DFT results

According to DFT (PBEsol), ScPd2ZnGa2 [P-3m1, trigonal] has a cell volume (6 atoms) of 93.84 Å³.

At the PBE+D3 level, LiCuS [P63/mmc, hexagonal] shows a cell volume V of 86.22 Å³ and a number of atoms in the cell of 6.

According to r2SCAN meta-GGA, La5PdAu2 [Pbam, orthorhombic] has a unit-cell volume of 484.5 Å³, a number of formula units Z of 2 and a volume per atom of 30.28 Å³.

At the r2SCAN meta-GGA level, FeZn [P4/mmm, tetragonal] shows a volume of the conventional unit cell (2 atoms) of 25.10 Å³ and a volume per atom of 12.55 Å³.

At the HSE06 hybrid DFT level, hexagonal Ce3Al shows a unit cell volume of 241.4 Å³, a number of formula units Z of 2 and a volume per atom of 30.18 Å³.

At the MACE-MPA-0 (machine-learned potential) level, TaWMo3 [Cm, monoclinic] shows a cell volume of 162.6 Å³ and a number of formula units Z of 2.

According to r2SCAN meta-GGA, ZrTiCN [R3m, rhombohedral] has a cell volume (hexagonal axes) of 134.5 Å³ and a number of formula units Z of 3.

At the r2SCAN meta-GGA level, Cd2Zn2S3Se [R3m, rhombohedral] shows a cell volume (hexagonal axes) of 557.1 Å³, a number of formula units Z of 3 and a volume per atom of 23.21 Å³.

According to BEEF-vdW, NbSnPtTe6 [R3, rhombohedral] has a cell volume (hexagonal axes) of 839.8 Å³, a number of formula units Z of 3 and a volume per atom of 31.10 Å³.

According to PET-OMat-S (machine-learned potential), Ti3TaCo4Si4 [Pmm2, orthorhombic] has a unit cell volume of 157.2 Å³ and a number of formula units Z of 1.

At the r2SCAN meta-GGA level, Cs6Ni3Sb2P4 [Cmcm, orthorhombic] shows a volume of the unit cell (60 atoms) of 1978 Å³ and a volume per atom of 32.97 Å³.

According to r2SCAN meta-GGA, TiNb2Si6 [C222, orthorhombic] has a volume of the conventional unit cell of 258.8 Å³ and a number of atoms in the cell of 18.

At the r2SCAN meta-GGA level, La2Pt2Sb [Cmmm] shows a volume of the unit cell (Z = 2) of 252.5 Å³.

According to AM05, CsCl-type TiOs has a cell volume V of 28.56 Å³ and a number of formula units Z of 1.

According to PET-OMat-S (machine-learned potential), Li2MgGe [F-43m] has a unit cell volume (Z = 4) of 267.5 Å³ and a volume per atom of 16.72 Å³.

At the DFT (PBEsol) level, IrNiGe2 [Pmc21, orthorhombic] shows a cell volume V of 114.2 Å³, a number of formula units Z of 2 and a volume per atom of 14.28 Å³.

According to r2SCAN meta-GGA, InGa2AlAs4 [R3m] has a unit cell volume (hexagonal axes) of 580.5 Å³ and a number of atoms in the cell of 24.

At the DFT (PBEsol) level, Ti5Se8 [P-3m1, trigonal] shows a conventional cell volume (Z = 1) of 258.7 Å³.

According to SevenNet-0 (machine-learned potential), Rh3Co13 [Cmm2, orthorhombic] has a unit-cell volume of 364.6 Å³ and a number of atoms in the cell of 32.

According to DFT (PBEsol), Na6Al2AsP3 [Cm, monoclinic] has a unit cell volume (24 atoms) of 543.3 Å³.

At the DFT (PBEsol) level, K2ZnS2O6 [R-3m, rhombohedral] shows a unit cell volume (hexagonal axes) of 445.2 Å³ and a number of formula units Z of 3.

At the MACE-MPA-0 (machine-learned potential) level, RbTlLaInO4 [P2/m, monoclinic] shows a volume of the conventional unit cell (8 atoms) of 145.2 Å³.

At the PET-OMAD-S (machine-learned potential) level, Si5C2Ge3 [R3m] shows a volume of the unit cell (hexagonal axes) of 490.1 Å³ and a number of atoms in the cell of 30.

At the r2SCAN meta-GGA level, LaRh2Ge7 [Cmcm, orthorhombic] shows a unit cell volume of 1588 Å³ and a number of atoms in the cell of 80.